First-principles data

crystal	symmetry	theory	result
CaAuZn5	Pnma	DFT-r2SCAN	conventional cell volume 458.9 Å³; number of formula units Z 4
As6 B16 Cr3 V33	I4	DFT-r2SCAN	unit cell volume 1260 Å³; number of atoms in the cell 116
umangite (Cu3Se2)	-	DFT-PBEsol	unit-cell volume (10 atoms) 168.6 Å³
Mg2GaSbO6	R3	DFT-r2SCAN	conventional cell volume (hexagonal axes) 315.9 Å³; number of atoms in the cell 30
In1 Sb3 Se6	P2_1/m	DFT-r2SCAN	unit cell volume 578.8 Å³; number of formula units Z 2
Ba3 P4	Fdd2	r²SCAN+rVV10	unit cell volume 1670 Å³; number of formula units Z 8; volume per atom 29.82 Å³
Ge1 Ni1 Ti1	P-62m	DFT-r2SCAN	volume of the unit cell (Z = 3) 123.3 Å³
Ge1 Si3	P-4m2	DFT-PBE	unit-cell volume 84.59 Å³; number of atoms in the cell 4; volume per atom 21.15 Å³
FeB-type YNi	-	DFT-PBE	conventional cell volume (Z = 4) 162.1 Å³; volume per atom 20.26 Å³
hexagonal La2O3	P-3m1	DFT-r2SCAN	unit cell volume (5 atoms) 82.16 Å³
Ga2 S3 Se1 Tl2	R3m	rev-vdW-DF2	unit cell volume (hexagonal axes) 617.1 Å³; number of formula units Z 3
NiRh3Cu2Al2	Fmm2	DFT-PBEsol	conventional cell volume 406.0 Å³; number of formula units Z 4